{"formula": "MgIn12Bi7", "sg": "R-3, No. 148", "xc": "r2SCAN+rVV10", "formation energy per atom [eV atom⁻¹]": 0.03}
{"formula": "Sc2GeO5", "sg": "C2/c, No. 15", "xc": "r2SCAN meta-GGA", "remark": "without LO-TO splitting", "top zone-centre optical mode [cm⁻¹]": 855}
{"formula": "Y2ScRh3Ni3In3", "sg": "Imm2, No. 44", "case": "-0.5% biaxial strain in the (010) plane", "xc": "DFT (PBEsol)", "lowest optical phonon frequency at Γ (imaginary shown as negative) [cm⁻¹]": 57.21}
{"formula": "LaAgSn", "sg": "P6_3mc, No. 186", "xc": "DFT (PBEsol)", "lowest optical phonon frequency at Γ (imaginary shown as negative) [cm⁻¹]": 71.27}
{"formula": "In3ClF2", "sg": "P4/nmm", "xc": "r2SCAN+rVV10", "magnetic moment per atom [μ_B/atom]": 0.00}
{"formula": "CsVCl6", "sg": "F-43m", "xc": "MS-B86bl", "formation energy per atom [eV atom⁻¹]": -1.24}
{"formula": "Ca4Y4Mn2Fe2GaZr3O24(001)", "sg": "Cc, No. 9", "xc": "r2SCAN meta-GGA", "remark": "may be polar", "E_surf [J/m2]": 1.36}
{"formula": "InAl3AsSb3", "sg": "R3m, No. 160", "xc": "HSE06 hybrid DFT", "computed minimum vertical band gap [eV]": 1.351, "hole effective mass mh* harmonically averaged over directions [m₀]": 0.189, "modulus of rigidity (Hill average) [GPa]": 32.02, "modulus of elasticity (Hill average) [GPa]": 80.83, "second-order elastic constant C11 [GPa]": 104.8, "second-order elastic constant C12 [GPa]": 35.07}
{"formula": "PbAcO2F", "sg": "P2_1/m, No. 11", "xc": "r2SCAN meta-GGA", "effective hole mass parallel to a [m₀]": 0.80, "mh* along b [m₀]": 2.3, "mh* (⊥ ab plane) [m₀]": 4.6}
{"formula": "RbC8", "sg": "Fddd, No. 70", "xc": "r2SCANh", "formation energy per atom [eV atom⁻¹]": -0.05, "expt.": "formation enthalpy = -47.8 kJ/mol"}
{"formula": "rhombohedral PbNb2O6", "sg": "R3m, No. 160", "xc": "r2SCAN shifted to the HSE06 gap", "photon energy hν at the 1 per micron onset of direct absorption [eV]": 4.38, "computed onset–gap separation (E_onset − E_gap) [eV]": 0.36, "photon energy hν at the 10 per micron onset of direct absorption [eV]": 4.80, "α at 589 nm (direct transitions only) [per μm]": 0.00, "photovoltaic efficiency limit of a 0.5 μm film from direct optical transitions [%]": 0.0}
{"formula": "Pt2Si3", "sg": "P6_3/mmc, No. 194", "case": "rhodium atom occupying a platinum lattice site (RhPt), 25% Rh", "xc": "LDA (VWN)", "N(E) within ~0.4 eV of EF [states/eV per atom]": 0.287}